| Crystal | Symmetry | System | Functional | Remark | Result |
|---|---|---|---|---|---|
| Li<sub>2</sub>AcAlSe<sub>3</sub>S | Cm | - | DFT-HSE06 | - | E<sub>f</sub> -1.63 eV per atom |
| Sc4Ag2GaAl | R-3m | - | DFT-r2SCAN | - | imaginary part of the interband dielectric function at 3 eV 10; imaginary part of the interband dielectric function at 5 eV 7.3 |
| actinium oxychloride(100) | P4/nmm | slab thickness = 6.3 Å | DFT-PBEsol | - | conduction band minimum below the vacuum level 1.46 eV |
| BaSrHgP<sub>2</sub> | Cmc2<sub>1</sub> | - | DFT-PBEsol | - | wavenumber of the lowest-lying optical phonon at the Brillouin zone centre (negative if imaginary) 51.78 1/cm |
| Sc3Zr2Sb3 | P63/mcm | - | DFT-r2SCAN | - | imaginary part of the interband dielectric function at 3 eV 11; imaginary part of the interband dielectric function at 5 eV 11 |
| Cs<sub>2</sub>TlPCl<sub>6</sub> | Fm-3m | - | r2SCAN+rVV10 | - | energy above the ground-state hull 44 meV per atom; atomization energy per atom 3.03 eV per atom; ρ<sub>calc</sub> 3.86 g cm⁻³; heat of formation with spin-orbit effects included -1.478 eV per atom |
| Ca<sub>2</sub>NiN<sub>2</sub> | I4/mmm | - | AM05 | - | maximum site-projected spin moment 0.935 μB |
| Na<sub>3</sub>Cu<sub>2</sub>O<sub>4</sub> | P2<sub>1</sub>/c | - | DFT-r2SCAN | - | energy separation to the next valence band of the same spin 0.00 eV |
| Y<sub>2</sub>PdGa<sub>10</sub> | I4/mmm | - | DFT-r2SCAN | - | D(E<sub>F</sub>) 0.22 per eV per atom |
| Ce<sub>2</sub>HSe<sub>2</sub>F | P-6m2 | - | DFT-r2SCAN | - | EFG tensor eigenvalue V<sub>zz</sub> for F -5.01 ×10²¹ V/m²; asymmetry parameter η of the F EFG tensor 0.06 |
| CaSr<sub>3</sub>IrO<sub>6</sub> | R-3c | configurationally random alloy | DFT-r2SCAN | - | average sphere-integrated spin moment magnitude per Ir atom 0.46 μB; average sphere-integrated spin moment magnitude per O atom 0.05 μB |
| SnGe<sub>2</sub>C | R3m | -1% (0001) biaxial strain | r2SCAN+SOC | - | near-Fermi-level density of states (DOS, window half-width ≈ 0.2 eV) 0.044 states/eV per atom |
| Mg<sub>2</sub>Ag<sub>8</sub>In | Imm2 | - | DFT-r2SCAN | - | mean ε2 over 800–2500 nm (interband only, no Drude term) 39 |
| Sc<sub>2</sub>Se<sub>2</sub>S | C2/m | Sc self-interstitial, at the defect's most favorable μ limit | r2SCAN with HSE06 band edges | further charges may be stable | formation energy at the VBM for charge state +3 -3.25 eV; formation energy at the VBM for charge state +2 -1.85 eV |
| palladium diantimonide | Pnnm | - | DFT-r2SCAN | metallic, and in good metals electrons carry most of the heat | electronic thermal conductivity κ<sub>e</sub> at room temperature estimated using the Wiedemann-Franz law 40 W m-1 K-1; bulk/shear modulus ratio 2.68; longitudinal sound velocity v<sub>L</sub> 4.15 km s⁻¹; shear wave velocity 2.07 km s⁻¹; average elastic wave velocity v<sub>m</sub> 2.33 km s⁻¹; θ<sub>Debye</sub> 240 K; minimum lattice thermal conductivity 0.56 W m-1 K-1 |
| Na<sub>3</sub>BiMg<sub>2</sub>O<sub>6</sub> | C2/m | - | DFT-r2SCAN | - | 6s-projected electron count per Bi site in the occupied bands 1.0; centroid of the occupied Bi 6s PDOS (E<sub>VBM</sub> = 0) -7.97 eV; 6p-projected electron count per Bi site in the occupied bands 1.2; centroid of the occupied Bi 6p PDOS (E<sub>VBM</sub> = 0) -3.35 eV; 2p-projected electron count per O site in the occupied bands 5.2; centroid of the occupied O 2p PDOS (E<sub>VBM</sub> = 0) -1.29 eV |
| Y<sub>4</sub>Te<sub>3</sub> | I-43d | - | r2SCAN+rVV10 | - | calculated VBM–CBM gap 0.00 eV |
| NaTmS<sub>2</sub> | R-3m | T = 300 K | DFT-r2SCAN | - | lattice thermal conductivity 4.5 W m-1 K-1; lattice contribution to thermal conductivity in the isotopically pure limit 4.5 W m-1 K-1; lattice thermal conductivity including grain-boundary scattering (100 nm grains) 3.2 W m-1 K-1; thermal diffusivity of the lattice 2.6 mm²/s; volumetric heat capacity at constant volume 1.76 MJ/(m³ K); heat-capacity-weighted relative anharmonic linewidth (% of phonon frequency) 1.9 |
| silicon carbide | P3m1 | +1.5% (11-20) biaxial strain | DFT-PBEsol | - | wavenumber of the lowest-lying optical phonon at the Brillouin zone centre (negative if imaginary) 161.1 1/cm |
| Sr4GaAs4 | P42/nmc | - | r2SCAN+rVV10 | - | nearest-neighbour bond length d(Ga–As) 2.49 Å; nearest-neighbour bond length d(Sr–Ga) 3.11 Å |
| Pd<sub>5</sub>ZnP | P4/mmm | - | DFT-r2SCAN | without LO-TO splitting | highest Γ-point phonon frequency 321 1/cm |
| Ta7Mo | R-3m | +1.2% uniaxial strain along [1-100] | DFT-r2SCAN | - | mean atomic volume 17.8 Å^3/atom |
| CsNpVI<sub>6</sub> | P312 | - | r2SCAN+U+rVV10 shifted to the HSE06 gap | - | n<sub>∞</sub> 1.83; high-frequency dielectric constant 3.35; real part of the complex refractive index at 589 nm 1.87; optical birefringence (λ → ∞) 0.043; birefringence (λ = 589 nm) 0.052; Abbe number 27 |
| Cd<sub>2</sub>OS | I-42d | T = 300 K | DFT-r2SCAN | - | lattice thermal conductivity 5.2 W m-1 K-1; lattice contribution to thermal conductivity in the isotopically pure limit 5.3 W m-1 K-1; lattice thermal conductivity including grain-boundary scattering (100 nm grains) 3.4 W m-1 K-1; thermal diffusivity of the lattice 2.9 mm²/s; volumetric heat capacity at constant volume 1.82 MJ/(m³ K); heat-capacity-weighted relative anharmonic linewidth (% of phonon frequency) 1.3 |
| ThOs4As12 | Im-3 | - | DFT-r2SCAN | - | highest polar LO phonon frequency 265 1/cm |
| Rb<sub>3</sub>HCl<sub>2</sub> | P-3m1 | - | r2SCAN+rVV10 shifted to the HSE06 gap | - | energy at which direct absorption first reaches 1 per micrometre 4.96 eV; calculated excess of the optical onset over the energy gap 0.52 eV; energy at which direct absorption first reaches 10 per micrometre 5.18 eV; direct contribution to the absorption coefficient at 589 nm 0.00 per μm; ideal solar cell efficiency η (thickness L = 0.5 μm, direct absorption) 0.0 % |
| Au<sub>3</sub>Bi<sub>2</sub>Sb | Cmcm | - | r2SCAN+rVV10 | - | E<sub>f</sub> 0.00 eV per atom |
| AlInP<sub>2</sub>(112) [zincblende (110)] with an InGaAs<sub>2</sub>(100) [zincblende (110)] overlayer, coincidence cell 4 | - | - | r2SCAN+rVV10 with dielectric-dependent hybrid r2SCAN band edges | not checked against measurements | VBO (film − the substrate) 0.86 eV; CBO (film − the substrate) -0.92 eV |
| double perovskite NaBa<sub>2</sub>ReO<sub>6</sub> | - | - | DFT-HSE06 | - | calculated VBM–CBM gap 3.30 eV |
| NiFeF<sub>4</sub> | Pnc2 | - | r2SCAN+U | - | density-of-states mass of conduction electrons 13 m_e; effective density of states for electrons at room temperature 1.2e+21 cm⁻³; spacing of the two lowest conduction bands in the spin channel of the CBM 0.01 eV; hole mass 44 m_e; m<sub>h</sub>* (DOS) 25 m_e; VB effective density of states at room temperature 3.1e+21 cm⁻³ |
| MoCo | R-3m | - | DFT-r2SCAN | - | bulk modulus K 227 GPa |
| ScRh<sub>3</sub>C | Pm-3m | valence-band holes | r2SCAN + SOC | The undoped crystal's own electrons and holes change the coefficient by 10 μV/K or more up to 10²⁰ per cm³ at 300 K, up to 10²¹ at 600 K and up to 10²¹ at 900 K, and the second set's often at heavier doping and lower temperature too. Those values hang on the overlap, and on giving electrons and holes the same relaxation time. r2SCAN can close a real gap. HSE06 gives these bands no gap | thermopower at 600 K for a doping level of 1e+18 cm⁻³ 34 μV K⁻¹; thermopower at 600 K for a doping level of 1e+19 cm⁻³ 35 μV K⁻¹; thermopower at 600 K for a doping level of 1e+20 cm⁻³ 53 μV K⁻¹; thermopower at 600 K for a doping level of 1e+21 cm⁻³ 124 μV K⁻¹ |